Calculated properties

PET-OMAD-S (machine-learned potential) gives Mg2Zn3S4Se (space group R3m) a unit-cell volume (hexagonal axes, 30 atoms) of 633.8 Å³. MACE-MPA-0 (machine-learned potential) gives orthorhombic Cd$_2$Pb$_2$S$_3$Se (space group #25) a conventional cell volume (8 atoms) of 255.9 Å³. r2SCAN+rVV10 gives tetragonal Be$_3$MgPo$_2$Te$_2$ (space group #115) a unit cell volume (16 atoms) of 419.5 Å³. r2SCAN predicts that rhombohedral Al$_3$ZnSc$_2$ (space group #166) has a unit cell volume (hexagonal axes) of 316.2 Å³ and a number of atoms in the cell of 18. r2SCAN+rVV10 predicts that monoclinic AlAcN$_2$ (space group #14) has a unit cell volume of 247.5 Å³ and a number of formula units Z of 4. SG4 predicts that NaCuS (space group P-6m2) has a unit-cell volume (Z = 1) of 53.41 Å³. PET-OMat-S (machine-learned potential) gives tetragonal Cu$_3$Ni$_4$Ti (space group #139) a cell volume (Z = 2) of 186.2 Å³. r2SCAN+rVV10 predicts that trigonal LaScO$_3$ (lanthanum scandate) (space group #156) has a cell volume V of 68.71 Å³, a number of atoms in the cell of 5 and a volume per atom of 13.74 Å³. PET-OMAD-S (machine-learned potential) predicts that Y4Zn3Sn (space group R-3m) has a unit-cell volume (hexagonal axes) of 546.0 Å³ and a number of atoms in the cell of 24. r2SCAN+D3(BJ) predicts that orthorhombic AgNSe$_2$ (space group #44) has a unit cell volume of 159.8 Å³ and a number of formula units Z of 2. r2SCAN gives cubic BePtSc$_2$ (space group #225) a unit-cell volume of 271.4 Å³ and a number of atoms in the cell of 16. optB88-vdW gives NiSc2SnO6 (space group P-6m2) a volume of the unit cell (Z = 1) of 121.8 Å³.